formula; space group; theory; total spin moment [μB/formula unit]
BaFe2Si2O8; No. 165; r2SCAN; 0.00